Calculated properties

Calculations on monoclinic Ba₃NbV₂O₉ (Cm, No. 8) with r2SCAN+U yield a gap slope with pressure of -18.2 meV/GPa, a calculated gap slope with log volume of 2.86 eV, a calculated least direct gap slope with log volume of 2.83 eV, a log moment slope with log volume of 0.43 and a hydrostatic bulk modulus of 157 GPa.